{"compound": "GdBe3As3", "space_group": "R-3", "method": "r²SCAN", "m_e* (∥ ab) [m_0]": 0.34, "electron mass parallel to the c-axis [m_0]": 2.1}
{"compound": "Cs3NaBe2F8", "space_group": "P-3m1", "method": "r²SCAN", "m_e* (∥ ab) [m_0]": 0.49, "electron mass parallel to the c-axis [m_0]": 0.51}